YMgPt4Si2 (Amm2, #38) was studied in DFT (r2SCAN), where its elastic constant C44 equals 81.2 GPa, its elastic constant C55 equals 40.7 GPa and its elastic constant C66 equals 60.9 GPa.
Within DFT (r2SCAN), NdCdTl (P63/mmc, #194) is found to have an elastic constant C11 of 123 GPa, an elastic constant C12 of 41.8 GPa, an elastic constant C13 of 39.7 GPa, an elastic constant C33 of 67.6 GPa and an elastic constant C44 of 39.2 GPa.